monoclinic Zr2TaC2 [C2/c] by r²SCAN+SOC → volume of the unit cell 295.5 Å³, number of formula units Z 4
LaSe2 [P4/nmm] by r²SCAN+rVV10 → cell volume (Z = 2) 153.3 Å³, volume per atom 25.55 Å³